First-principles data

formula; space group; case; functional; remark; formation energy with Fermi level in mid gap [eV]
wurtzite-derived Mg2SbN3; No. 36; Al substituting for Mg (Al(Mg)), in equilibrium with the competing phases the host would decompose into; r²SCAN with HSE06 band edges; -; 0.32
MgSn(BO3)2; R-3; B vacancy, in the growth that favours it most; r²SCAN with HSE06 band edges; -; 5.13
AgAsTeO6; No. 163; Mo substituting for As (Mo(As)), in equilibrium with the competing phases the host would decompose into; r²SCAN with HSE06 band edges; -; 1.32
In2S3; I41/amd; Cl on S's site, site 16h at 0 0.01 0.08, in the growth that favours it most; r²SCAN with HSE06 band edges; further charges may be stable; -0.70
Rb2PbO3; No. 62; Al substituting for Pb (Al(Pb)), growth conditions most conducive to defect formation; r²SCAN with HSE06 band edges; -; 1.81
Ag2CdSiTe4; No. 121; In substituting for Cd (In(Cd)), growth conditions most conducive to defect formation; r²SCAN+rVV10 with HSE06 band edges; -; 0.66
Rb2TbYO4; No. 164; Mg substituting for Y (Mg(Y)), growth conditions most conducive to defect formation; r²SCAN with HSE06 band edges; -; 0.51
Ca2Zr3O8; No. 12; La substituting for Ca (La(Ca)), growth conditions most conducive to defect formation; r²SCAN with HSE06 band edges; further charges may be stable; -1.87
HgCd3Te4; I-42m; Te on Cd's site, site 2b at 0 0 0.5, in the growth that favours it most; r²SCAN+rVV10 with HSE06 band edges; -; 1.40
Si2(CN2)N2; Aea2; interstitial Fe, in equilibrium with the phases into which the crystal would decompose; r²SCAN with HSE06 band edges; -; 3.03
Rb2Pd3Se4; No. 70; As substituting for Se (As(Se)), growth conditions most conducive to defect formation; r²SCAN+rVV10 with HSE06 band edges; -; 0.90
FeAs4; No. 20; Sn substituting for As (Sn(As)), growth environment most conducive to this defect, lattice site 8c (0.18, 0.19, 0.62); r²SCAN with HSE06 band edges; -; 1.01
orthorhombic GeS; Pnma; interstitial Ge, in the growth that favours it most; r²SCAN+rVV10 with HSE06 band edges; further charges may be stable; 2.57
Ag2Ga2TeS3; No. 5; Ag vacancy (V(Ag)), growth conditions most conducive to defect formation; r²SCAN with HSE06 band edges; further charges may be stable; 0.20
thallium bismuth sulfide; No. 166; interstitial Tl (Tl(i)), growth conditions most conducive to defect formation; r²SCAN+rVV10 with HSE06 band edges; -; 1.39
Zn2TeSe; No. 160; F substituting for Te (F(Te)), growth conditions most conducive to defect formation; r²SCAN+rVV10 with HSE06 band edges; -; 1.30
Mg2Cd2Te3Se; No. 5; Ce substituting for Cd (Ce(Cd)), growth conditions most conducive to defect formation; r²SCAN+rVV10 with HSE06 band edges; further charges may be stable; 1.14
zinc-blende GeSi; F-43m; Ni on Si's site, in the growth that favours it most; r²SCAN with HSE06 band edges; further charges may be stable; 2.48
lanthanum copper oxysulfide; No. 129; F substituting for S (F(S)), growth conditions most conducive to defect formation; r²SCAN with HSE06 band edges; -; 2.47
ZnWO3F2; No. 63; O-on-F antisite (O(F)), growth conditions most conducive to defect formation; r²SCAN with HSE06 band edges; -; 1.26
Ba2MgBiSb; No. 36; La substituting for Ba (La(Ba)), Wyckoff position 4a at (0, 0.03, 0), chemical potentials most favourable to the defect; r²SCAN+rVV10 with HSE06 band edges; further charges may be stable; -0.08
tetragonal perovskite strontium hafnate; -; Hf vacancy (V(Hf)), growth conditions most conducive to defect formation; r²SCAN with HSE06 band edges; The perfect crystal gains by a distortion that a defect or a carrier set off in another calculation, so it is probably unstable at 0 K, and these numbers are for the undistorted form; 1.64
tin selenohypodiphosphate; No. 14; Cl substituting for Se (Cl(Se)), 4e site at (0.1, 0.19, 0.94), most favorable growth conditions for the defect; r²SCAN+rVV10 with HSE06 band edges; further charges may be stable; 0.71
pyrochlore scandium disilicate; -; Si-on-Sc antisite (Si(Sc)), growth conditions most conducive to defect formation; r²SCAN with HSE06 band edges; -; 1.32